[PBEsol+D3] trigonal Al2As2InSb [P3m1]: calculated band gap = 0.46 eV
[r2SCAN+rVV10] triclinic Ag2BaI8Th [P-1]: mean Bader basin volume (Ag) = 25.4 Å³, mean Bader basin volume (Ba) = 30.0 Å³, mean Bader basin volume (Th) = 23.0 Å³, mean Bader basin volume (I) = 50.4 Å³
[r2SCAN+rVV10 with HSE06 band edges] InSe(0001) (P6_3/mmc)/AlAs(111)A (F-43m) junction: valence offset (film less substrate) = -1.10 eV, conduction offset (film less substrate) = -1.96 eV
[DFT-PBEsol] rock-salt LaTe [Fm-3m]: energy of formation = -1.60 eV/atom; vs observed: formation enthalpy -279.2 kJ/mol, or -1.447 eV/atom (298 K, Knudsen effusion mass spectrometry)
[DFT-HSE06] LiZrNiAl [F-43m]: calculated least direct gap = 1.31 eV, calculated band gap with spin-orbit coupling = 1.05 eV
[r2SCAN+rVV10] tetragonal BCuLi2N2 [P4_2/mnm]: shear modulus = 64 GPa, Young's modulus = 159 GPa
[MACE-MPA-0 (machine-learned potential)] Cs3ClBr2 [P-3m1] (remark: without LO-TO splitting): top optical phonon = 121 cm-1
[DFT-r2SCAN] orthorhombic Ag2Y3Zn9 [Immm]: mean Bader charge (Y) = 1.65 e, mean Bader charge (Ag) = -0.61 e, mean Bader charge (Zn) = -0.41 e
[DFT-r2SCAN] monoclinic CoGaLa3 [C2/m]: elastic constant (C44) = 23.6 GPa, elastic constant (C55) = 14.5 GPa, elastic constant (C66) = 18.1 GPa, elastic constant (C15) = -0.7 GPa, elastic constant (C25) = -3.6 GPa, elastic constant (C35) = -1.0 GPa
[r2SCAN with spin–orbit coupling] monoclinic C11H17Cl3O4 [P2_1]: valence spin splitting = 0.00 meV, conduction spin splitting = 1 meV
[BLYP] tetragonal MnO4Ti [I-4m2]: largest spin moment on one atom = 2.649 μB
[r2SCAN+D3(BJ)] C3H5N9 [P-1], +2% biaxial strain in the (001) plane (remark: doubtful): hole mass (harmonic mean over directions) = 5.510 m_e
[r2SCAN+rVV10] InPO4(011) (Cmcm) on top of Si(100) (Fd-3m): work of separation = 1.85 J/m², shortest distance across = 1.71 Å, interface dipole = 0.715 eV
[r2SCAN+rVV10 with HSE06 band edges] ScInSe2 [R3m], Se vacancy, site 3a at 0 0 0.6 (remark: further charges may be stable): transition level above valence band (+2/+1) = 0.39 eV, transition level below conduction band (+2/+1) = 0.01 eV, transition level above valence band (+1/0) = 0.39 eV, transition level below conduction band (+1/0) = 0.00 eV
[DFT-r2SCAN] trigonal Ba3NpO9Zn2 [P-3m1]: states at the Fermi level = 0.13 per eV per atom
[DFT-r2SCAN] non-crystalline Ti52Cu30Ir13Co5 (remark: a learned potential made the glass; some cells are partly ordered; this method failed its lab check): vibrational thermal conductivity at 300 K = 0.66 W/(m K)
[DFT-HSE06] triclinic Cr3MnO24P6Te2 [P1]: sizes of the largest moments within atomic spheres (Mn) = 4.04 μB, sizes of the largest moments within atomic spheres (Cr) = 2.48 μB, sizes of the largest moments within atomic spheres (Te) = 0.19 μB
[DFT-r2SCAN] tetragonal Ca5GaSi2 [I4/mcm]: elastic constant (C11) = 81.0 GPa, elastic constant (C12) = 24.9 GPa, elastic constant (C13) = 21.5 GPa, elastic constant (C33) = 56.9 GPa, elastic constant (C44) = 22.3 GPa, elastic constant (C66) = 41.3 GPa
[r2SCAN with spin–orbit coupling] monoclinic AuBr4Rb [P2_1/c] (remark: The undoped crystal's own electrons and holes change the coefficient by 10 μV/K or more up to 10¹⁸ per cm³ at 900 K, and the second set's often at heavier doping and lower temperature too. Those values hang on the gap, and on giving electrons and holes the same relaxation time. r2SCAN usually makes a gap too narrow; The holes are so heavy that they may hop rather than move in bands, which the calculation assumes): undoped carriers of each sign (900 K) = 8.6e+16 per cm³
[r2SCAN+D3(BJ)] monoclinic HgS2Te2Zn3 [Cm]: energy of mixing from HgZn3S4 and HgZn3Te4 in the Cm structure = 72.60 meV/atom
[DFT-r2SCAN] rhombohedral Cr2K2O8Pb [R-3m], neutral O vacancy (site 2 of 2), 26-atom cell: net spin moment of the cell = 2 μB
[DFT (LDA)] tetragonal BaMgO2 [P4/nmm] (remark: doubtful): hole mass (harmonic mean over directions) = 1.359 m_e
[r2SCAN+rVV10 shifted to the HSE06 gap] UNpBr6 [C2/m]: refractive index at long wavelengths = 1.90, electronic permittivity = 3.61, refractive index at 589 nm = 1.98, birefringence at long wavelengths = 0.105, birefringence at 589 nm = 0.142, onset of direct absorption at 1 per μm = 2.51 eV
[DFT-r2SCAN] orthorhombic PdSrZn3 [Cmcm]: quadrupole coupling size (Pd) = 77.7 MHz, highest NQR line (Pd) = 22.8 MHz